Crystal; Symmetry; Functional; Calculated Eg (freestanding monolayer) [eV]
rhombohedral antimony telluride; No. 166; optB86b-vdW; 0.74
Bi2In2Se5; P-3m1; r²SCAN+rVV10; 0.00